First-principles data

Cr3ReFe2Al2 (Fmmm) | PBEsol (remark: doubtful: the cell and its end members may not have kept one structure) | ΔE_mix vs. Pmmm Cr2FeAl and Pmmm Re2FeAl: -39.40 meV/atom